DFT results

Calculations on the (110) face of fluorite-type Sn2Pt (space group Fm-3m, cubic) (Sn2Pt termination above Sn2Pt) with DFT-r2SCAN yield a tensile surface stress averaged over directions of 2.5 N/m.